DFT results

Crystal  Space group  Method  Result
H5 Pd2 Rb3  No. 71  r²SCAN+rVV10  conventional cell volume 343.4 Å³; number of atoms in the cell 20
Co4 Ga1 Pt4  No. 139  r²SCAN  conventional cell volume (18 atoms) 240.8 Å³
Ge1 Mg2 S8 Si1 Zn2  No. 12  LDA  conventional cell volume (28 atoms) 521.1 Å³; volume per atom 18.61 Å³
Al4 P2 S1 Si1  No. 121  HSE06+D3  conventional cell volume (16 atoms) 326.1 Å³
VGeSi  F222  r²SCAN+rVV10  conventional cell volume (Z = 8) 321.5 Å³
Ga3 Y1  No. 221  r²SCAN  conventional cell volume 76.56 Å³; number of atoms in the cell 4
C1 Si6 Sn1  No. 111  SevenNet-l3i5 (machine-learned potential)  conventional cell volume (Z = 1) 152.3 Å³
Nb1 S2  No. 194  PBE+D3(BJ)  conventional cell volume 108.7 Å³; number of atoms in the cell 6; volume per atom 18.12 Å³
Be8 P16 Re1 Si4 Sn3  No. 82  r²SCAN  conventional cell volume 1151 Å³; number of atoms in the cell 64
Au1 S3 Sb1  No. 12  r²SCAN+rVV10  conventional cell volume 478.4 Å³; number of atoms in the cell 20; volume per atom 23.92 Å³
Al4 S1 Se2 Te1  No. 156  SevenNet-l3i5+D3(BJ) (machine-learned potential)  conventional cell volume 207.6 Å³; number of formula units Z 1
Ge1 O4 Tc1  No. 31  HSE  conventional cell volume (12 atoms) 121.4 Å³
CsSbAs  C2/m  r²SCAN+rVV10  conventional cell volume (12 atoms) 446.5 Å³
Fe1 O5 Sc1 Zn2  No. 29  r²SCAN+U  conventional cell volume 834.5 Å³; number of formula units Z 8
Cs1 K1 O2 Pd1  No. 12  MACE-MPA-0 (machine-learned potential)  conventional cell volume 407.4 Å³; number of formula units Z 4
ordered In0.5Ga0.5Sb  No. 156  PET-MAD-S 1.6+D3(BJ) (machine-learned potential)  conventional cell volume (4 atoms) 125.7 Å³
Hf1 S1 Si1  No. 129  GGA-PBEsol  conventional cell volume 96.90 Å³; number of atoms in the cell 6
O6 Pb1 Sn1 Sr2  No. 99  GGA-PBEsol  conventional cell volume (10 atoms) 144.5 Å³
HfZrTi2N4  Cmme  r²SCAN  conventional cell volume (32 atoms) 344.0 Å³; volume per atom 10.75 Å³
Al1 Ga7 Ge4 O20  No. 3  GGA-PBEsol  conventional cell volume 392.2 Å³; number of formula units Z 1; volume per atom 12.26 Å³
hcp Zn  P63/mmc  r²SCAN  conventional cell volume (2 atoms) 29.04 Å³; volume per atom 14.52 Å³
Sr2OsH6  Fm-3m  GGA-PBE  conventional cell volume (36 atoms) 448.9 Å³
RbAgIBr6  Imm2  r²SCAN+rVV10  conventional cell volume 622.8 Å³; number of formula units Z 2
Ag1 Ga1 S1 Se1  No. 14  GGA-PBE  conventional cell volume (16 atoms) 354.6 Å³